{"compound": "PtTe5", "space_group": "Cmmm", "method": "r2SCAN+rVV10", "remark": "elastically unstable", "stiffness matrix element C11 [GPa]": 98.4, "stiffness matrix element C12 [GPa]": 18.1, "stiffness matrix element C13 [GPa]": 10.1, "stiffness matrix element C22 [GPa]": 30.7, "stiffness matrix element C23 [GPa]": 3.6, "stiffness matrix element C33 [GPa]": 165}
{"compound": "K2Cr3As3", "space_group": "Amm2", "method": "r2SCAN", "mean-field ordering temperature [K]": 1700, "width of the magnon spectrum [meV]": 433}